## Be2NOF5 (P212121)
r2SCAN+rVV10 results
total spin moment: 0.00 μB per formula unit

## Rh2CsSe2 (I4/mmm)
r2SCAN+rVV10 results
remark: the magnetic order is undecided
total spin moment: 1.19 μB per formula unit

## cubic perovskite rubidium lead trichloride
GGA-PBE results
total spin moment: 0.00 μB per formula unit

## tetragonal dimanganese antimonide (P4/nmm)
WC results
remark: not the ground state
total spin moment: 6.74 μB per formula unit

## Cs3TlHf2O6 (Ama2)
r²SCAN results
total spin moment: 0.00 μB per formula unit

## Sc4AsS3 (I4/mmm)
r²SCAN results
total spin moment: 0.00 μB per formula unit

## PuNa2Rb3F9 (P-3m1)
r²SCAN results
total spin moment: 4.00 μB per formula unit

## Li2CaSiO4 (I-42m)
r²SCAN results
total spin moment: 0.00 μB per formula unit

## InPtDy (P-62m)
r²SCAN results
remark: 4f moments left out
total spin moment: 0.00 μB per formula unit

## Cd2Ca6As2S5 (R-3m)
r²SCAN results
total spin moment: 0.00 μB per formula unit

## β-TeO2 (Pbca)
r2SCAN+rVV10 results
total spin moment: 0.00 μB per formula unit

## GdBiOSe2 (P4/nmm)
r2SCAN+rVV10 results
total spin moment: 0.00 μB per formula unit